[DFT (r2SCAN)] NpO(PO4) [Pnma]: n-type DOS effective mass = 12 m_0, conduction-band effective DOS at room temperature = 1e+21 cm⁻³, CB1–CB2 separation within the CBM spin channel = 0.00 eV, valence-band hole effective mass = 16 m_0, m_h* (DOS) = 22 m_0, valence-band effective DOS at room temperature = 2.6e+21 cm⁻³
[r²SCAN+U] double perovskite La₂CoIrO₆: n-type DOS effective mass = 2.0 m_0, conduction-band effective DOS at room temperature = 7.1e+19 cm⁻³, CB1–CB2 separation within the CBM spin channel = 0.00 eV, energy distance to the bottom of the conduction band of opposite spin = 2.40 eV, valence-band hole effective mass = 6.9 m_0, m_h* (DOS) = 9.9 m_0
[r²SCAN+U] Lu₃Ni₅O₁₂ [Ia3̄d, no. 230]: n-type DOS effective mass = 10 m_0, conduction-band effective DOS at room temperature = 8.1e+20 cm⁻³, CB1–CB2 separation within the CBM spin channel = 0.00 eV, valence-band hole effective mass = 5.3 m_0, m_h* (DOS) = 6.8 m_0, valence-band effective DOS at room temperature = 4.4e+20 cm⁻³
[DFT (r2SCAN)] MgZnS₂ [R3m, no. 160]: n-type DOS effective mass = 0.23 m_0, conduction-band effective DOS at room temperature = 2.8e+18 cm⁻³, energy of the next conduction band above the lowest one = 1.95 eV, valence-band hole effective mass = 1.0 m_0, m_h* (DOS) = 2.5 m_0, valence-band effective DOS at room temperature = 9.9e+19 cm⁻³
[DFT (r2SCAN)] Li3RuCl8 [C222]: n-type DOS effective mass = 4.7 m_0, conduction-band effective DOS at room temperature = 2.5e+20 cm⁻³, CB1–CB2 separation within the CBM spin channel = 0.08 eV, valence-band hole effective mass = 3.2 m_0, m_h* (DOS) = 6.2 m_0, valence-band effective DOS at room temperature = 3.8e+20 cm⁻³
[r²SCAN+rVV10] BaCuCmTe₃ [Cmcm, no. 63]: n-type DOS effective mass = 0.65 m_0, conduction-band effective DOS at room temperature = 1.3e+19 cm⁻³, CB1–CB2 separation within the CBM spin channel = 0.50 eV, valence-band hole effective mass = 0.53 m_0, m_h* (DOS) = 0.65 m_0, valence-band effective DOS at room temperature = 1.3e+19 cm⁻³
[DFT (r2SCAN)] BaCuRuF₇ [Cc, no. 9]: n-type DOS effective mass = 13 m_0, conduction-band effective DOS at room temperature = 1.2e+21 cm⁻³, CB1–CB2 separation within the CBM spin channel = 0.00 eV, energy distance to the bottom of the conduction band of opposite spin = 1.39 eV, valence-band hole effective mass = 41 m_0, m_h* (DOS) = 14 m_0
[r²SCAN+rVV10] SrLaAgSeS₂ [Cmcm, no. 63]: n-type DOS effective mass = 1.3 m_0, conduction-band effective DOS at room temperature = 3.8e+19 cm⁻³, energy of the next conduction band above the lowest one = 0.11 eV, valence-band hole effective mass = 1.3 m_0, m_h* (DOS) = 2.2 m_0, valence-band effective DOS at room temperature = 8.4e+19 cm⁻³